First-principles data

formula & space group & theory & bulk elastic modulus [GPa] \\
\hline
Ti$_6$IrGa$_5$ & No. 71 & r2SCAN meta-GGA & 135 \\
Cu$_3$BeTe$_4$ & No. 121 & r²SCAN+rVV10 & 64 \\
alpha-Zr$_5$Si$_4$ & - & r2SCAN meta-GGA & 140 \\
SiSe$_2$ & No. 14 & r²SCAN+rVV10 & 15 \\
MnCrF$_5$ & No. 15 & r²SCAN+U & 87 \\
GaAs$_2$ & No. 205 & DFT (PBEsol) & 71 \\
Na$_6$ZnF$_8$ & No. 225 & r2SCAN meta-GGA & 48 \\
K$_2$TlGdI$_6$ & No. 5 & r²SCAN+rVV10 & 9 \\
Hg$_3$PI$_3$ & No. 6 & PET-OMAD-S (machine-learned potential) & 17 \\
AuCr2S4 & Fd-3m & r2SCAN meta-GGA & 96 \\
6H-Ba$_3$Cr$_2$MoO$_9$ & - & r²SCAN+U & 140 \\
InGa$_3$SbAs$_3$ & No. 38 & SevenNet-0 (machine-learned potential) & 48 \\